Calculated properties

GW (G0W0@r2SCAN) gives AgNb3O8 (#72) a quasiparticle renormalization factor Z at the VBM of 0.74 and a quasiparticle residue at the bottom of the conduction band of 0.78.
r2SCAN+rVV10 predicts that a-Ge20Sb20Si14Te46 (remark: a learned potential made the glass) has a mass per unit volume of 5.22 g/cm^3.
HSE06+SOC gives electrons in Ba2YGaTe5 (Cmc21) a S (600 K, doping 1e+18 cm⁻³) of -469 μV K⁻¹, a S (600 K, doping 1e+19 cm⁻³) of -277 μV K⁻¹ and a S (600 K, doping 1e+20 cm⁻³) of -113 μV K⁻¹.
HSE06 gives CaAuCuGe2 (I-4m2) a density of states within about 0.2 eV of the Fermi energy of 0.273 states/eV per atom.
r2SCAN+rVV10 gives CdGa2SnAs4 (#121) a DOS-weighted average of E − E_VBM over occupied Sn 5s states of -8.01 eV, a 5p-projected electron count per Sn site in the occupied bands of 2.2, a 4s-projected electron count per As site in the occupied bands of 1.6, a DOS-weighted average of E − E_VBM over occupied As 4s states of -10.95 eV, a 4p-projected electron count per As site in the occupied bands of 3.8 and a DOS-weighted average of E − E_VBM over occupied As 4p states of -2.85 eV.
r2SCAN shifted to the HSE06 gap predicts that Li4TcH5 (#87) has a calculated energy difference ΔE (absorption onset minus band gap) of 0.35 eV, an energy at which direct absorption first reaches 10 per micrometre of 2.94 eV, a coefficient of direct absorption for 589 nm light of 0.00 per μm and a theoretical maximum power conversion efficiency of a 0.5 μm thick solar cell from direct absorption of 12.1 %.
r2SCAN predicts that Sc3AuZn8 (#160) has a shortest Zn–Zn distance of 2.55 Å, a Sc–Zn nearest-neighbor distance of 2.95 Å and an Au–Zn nearest-neighbor distance of 3.01 Å.
r2SCAN+rVV10 gives NbS4 (#15) (at 600 K) a lattice thermal conductivity (kL) of 2.8 W/mK, a kL (no isotope scattering) of 2.8 W/mK, a phonon thermal conductivity for a grain size of 100 nm of 2.3 W/mK, a lattice component of thermal diffusivity of 1.6 mm²/s, a volumetric heat capacity at constant volume of 1.77 MJ/(m³ K) and a heat-capacity-weighted mean anharmonic linewidth relative to frequency (%) of 2.6.
r2SCAN+rVV10 predicts that TaSb2(001) grown on hexagonal CdS(10-10) has a minimum atom–atom distance between film and substrate of 2.37 Å and an interfacial dipole shift of -0.747 eV.
r2SCAN gives NaCdGaF6 (#163) a principal component of the electric field gradient at the gallium site of 0.55 ×10²¹ V/m², a quadrupole asymmetry parameter for gallium of 0.00, an abs(CQ) for Ga of 2.27 MHz, a position of the highest-frequency peak in the gallium NQR spectrum of 1.14 MHz, a principal component of the electric field gradient at the fluorine site of 10.6 ×10²¹ V/m² and a quadrupole asymmetry parameter for fluorine of 0.39.
PET-OMat-S (machine-learned potential) predicts that BaMgZrSe4 (#125) (+2.4% biaxial strain in the (001) plane, other dimensions held) has a lowest optical phonon frequency at Γ (imaginary shown as negative) of 36.01 1/cm.
r2SCAN+rVV10 gives GeTeSe (#71) a theoretical density of 5.15 g/cm^3. As measured, GeTeSe (α) has a density of 5.6 g/cm³.
vdW-DF-cx predicts that AlGeTe (R-3m) has an energy per unit area required to peel a layer from the bulk of 17.5 meV/Å².
r2SCAN shifted to the HSE06 gap gives SrEr2O4 (#62) (remark: 4f levels left out) an energy at which direct absorption first reaches 1 per micrometre of 6.03 eV, a calculated energy difference ΔE (absorption onset minus band gap) of 0.70 eV, an energy at which direct absorption first reaches 10 per micrometre of 6.45 eV, a coefficient of direct absorption for 589 nm light of 0.00 per μm and a theoretical maximum power conversion efficiency of a 0.5 μm thick solar cell from direct absorption of 0.0 %.
r2SCAN predicts that the LiSbS(010) surface (#11) (6.5 Å film) (remark: doubtful: the cells may differ in a second way, such as a distortion that only some of them made, so their differences needn't come from the stated change) has a specific surface energy of 0.53 J m-2.
r2SCAN predicts that SnSi2 (#141) (-0.8% biaxial strain in the (110) plane) has a volume of 24.4 Å3/atom.